First-principles data

- Zn3Ba2 (space group R-3m, No. 166): r2SCAN+SOC unit cell volume (hexagonal axes) 500.6 Å³, number of formula units Z 3
- Fe2SrS4 (space group I4/m, No. 87): GGA-PBEsol volume of the unit cell (14 atoms) 270.2 Å³
- AgSb (space group P4/mmm, No. 123): GGA-PBE unit cell volume (2 atoms) 45.86 Å³
- Sn6Ge2Te5Se3 (space group Immm, No. 71): PET-OMAD-S (machine-learned potential) volume of the unit cell 897.5 Å³, number of formula units Z 2
- Al4Ru3 (space group Cm, No. 8): GGA-PBEsol unit cell volume (14 atoms) 203.6 Å³
- NbOF (space group P21/c, No. 14): r²SCAN conventional cell volume (12 atoms) 155.2 Å³
- CdGe2O5 (space group P-1, No. 2): GGA-PBEsol unit cell volume 180.3 Å³, number of atoms in the cell 16, volume per atom 11.27 Å³
- PbLi2O3 (space group C2/m, No. 12): r2SCAN+rVV10 volume of the unit cell (Z = 4) 256.1 Å³, volume per atom 10.67 Å³
- In4AuPdSr2 (space group Amm2, No. 38): HISS conventional cell volume 401.8 Å³, number of formula units Z 2
- BiLiNa3Cs2As (space group Pm, No. 6): PBEsol+D3 cell volume V (8 atoms) 265.8 Å³
- GaLu3N (space group Pm-3m, No. 221): GGA-PBEsol unit cell volume (5 atoms) 93.99 Å³
- Au3Cu (space group P63/mmc): vdW-DF3-opt1 cell volume V (8 atoms) 127.5 Å³
- K2RbBr3 (space group P1, No. 1): r2SCAN+D4 volume of the unit cell 450.8 Å³, number of atoms in the cell 12, volume per atom 37.57 Å³
- Zr2GeTiO8 (space group I-4, No. 82): GGA-PBEsol volume of the unit cell (Z = 2) 252.0 Å³
- HgSrCsI5 (space group C2/c, No. 15): r2SCAN+rVV10 volume of the unit cell (Z = 4) 1533 Å³, volume per atom 47.92 Å³
- Li2ZnSnSe4 (space group Pc): r2SCAN+D3 volume of the conventional unit cell 388.6 Å³, number of atoms in the cell 16
- Cs2ZnSnO4 (space group I-4): r2SCAN+rVV10 cell volume 306.4 Å³, number of atoms in the cell 16
- AlIn2N3 (space group Cm, No. 8): GGA-PBE unit cell volume (24 atoms) 336.9 Å³, volume per atom 14.04 Å³
- GaIrLi2 (space group R-3m, No. 166): r²SCAN volume of the unit cell (hexagonal axes) 320.2 Å³, number of formula units Z 6
- Cr3Ta2Ge (space group P63/mmc, No. 194): r²SCAN unit cell volume 166.7 Å³, number of formula units Z 2
- AuZnRhSc (space group Pmmm, No. 47): r²SCAN cell volume V (Z = 1) 63.67 Å³
- NbFeSi (space group Pnma): GGA-PBE unit cell volume 163.0 Å³, number of formula units Z 4, volume per atom 13.58 Å³
- AgAu2TeSe3I (space group Cm): vdW-DF3-opt2 (remark: doubtful: it relaxed to a cell whose proportions differ from the given one's by over 8%) unit cell volume (Z = 2) 438.5 Å³
- YGaN2 (space group P3m1, No. 156): GGA-PBE unit cell volume (12 atoms) 181.1 Å³